r²SCAN+DMFT at 600 K with a fixed double counting predicts that MoMnAs₂ (P2₁/m) (double counting: fixed, bands: r2scan, kelvin: 600) has a DMFT magnetic-ion character of the band-edge states (lesser of the two edge values, 0 if there is no gap or a broad band defines it) of 0.00 % and a DMFT average long-lived local moment per Mn atom of 3.22 μ_B.
r²SCAN+DMFT at 600 K with a fixed double counting predicts that CoZn (P4/mmm) (double counting: fixed, kelvin: 600) has a DMFT magnetic-ion character of the band-edge states (lesser of the two edge values, 0 if there is no gap or a broad band defines it) of 0.00 %.
PBEsol+DMFT at 600 K with U = 6.2 eV predicts that Ba₄Sc₂Cr₄HfV₂As₂O₈ (P4/mmm) (u: 6.2, double counting: following, bands: pbesol, kelvin: 600) has a DMFT magnetic-ion character of the band-edge states (lesser of the two edge values, 0 if there is no gap or a broad band defines it) of 0.00 %.
r²SCAN+DMFT at 600 K with a fixed double counting predicts that CaPdSn (Pnma) has a DMFT magnetic-ion character of the band-edge states (lesser of the two edge values, 0 if there is no gap or a broad band defines it) of 0.00 %.
PBEsol+DMFT at 600 K with a fixed double counting predicts that YCoC (P4/mmm) has a DMFT magnetic-ion character of the band-edge states (lesser of the two edge values, 0 if there is no gap or a broad band defines it) of 0.00 %.
r²SCAN+DMFT at 600 K with a fixed double counting predicts that Ti₆C₃O₂ (C2/m) has a DMFT magnetic-ion character of the band-edge states (lesser of the two edge values, 0 if there is no gap or a broad band defines it) of 0.00 %.
PBEsol+DMFT at 600 K with a fixed double counting predicts that Ni6PtGa (P4/mmm) (double counting: fixed, bands: pbesol, kelvin: 600) has a DMFT magnetic-ion character of the band-edge states (lesser of the two edge values, 0 if there is no gap or a broad band defines it) of 0.00 %.
PBEsol+DMFT at 600 K with a fixed double counting gives Fe₉Co₇ (Pm3̄m) a DMFT magnetic-ion character of the band-edge states (lesser of the two edge values, 0 if there is no gap or a broad band defines it) of 0.00 % and a DMFT average long-lived local moment per Fe atom of 2.27 μ_B.
r²SCAN+DMFT at 600 K with a fixed double counting gives MnCoAl₂ (P4/mmm) a DMFT magnetic-ion character of the band-edge states (lesser of the two edge values, 0 if there is no gap or a broad band defines it) of 0.00 %.
r²SCAN+DMFT at 600 K gives BaCuB₂O₅ (C2) a DMFT magnetic-ion character of the band-edge states (lesser of the two edge values, 0 if there is no gap or a broad band defines it) of 42 %.
PBEsol+DMFT at 600 K predicts that Ti4SiN3 (P63/mmc) has a DMFT magnetic-ion character of the band-edge states (lesser of the two edge values, 0 if there is no gap or a broad band defines it) of 0.00 %.
r²SCAN+DMFT at 600 K with a fixed double counting predicts that ScTiCo₂ (Fm3̄m) (double counting: fixed, bands: r2scan, kelvin: 600) has a DMFT magnetic-ion character of the band-edge states (lesser of the two edge values, 0 if there is no gap or a broad band defines it) of 0.00 %.
PBEsol+DMFT at 600 K with a fixed double counting gives Ti3MnFe2C (Fd-3m) (double counting: fixed, bands: pbesol, kelvin: 600) a DMFT magnetic-ion character of the band-edge states (lesser of the two edge values, 0 if there is no gap or a broad band defines it) of 0.00 %.
PBEsol+DMFT at 600 K with a fixed double counting predicts that Fe₁₃Co₃ (P4/mmm) has a DMFT magnetic-ion character of the band-edge states (lesser of the two edge values, 0 if there is no gap or a broad band defines it) of 0.00 % and a DMFT average long-lived local moment per Fe atom of 1.95 μ_B.
PBEsol+DMFT at 600 K with a fixed double counting predicts that K3Sr5Nb4V4O24 (C2) (double counting: fixed, bands: pbesol, kelvin: 600) has a DMFT magnetic-ion character of the band-edge states (lesser of the two edge values, 0 if there is no gap or a broad band defines it) of 0.00 %.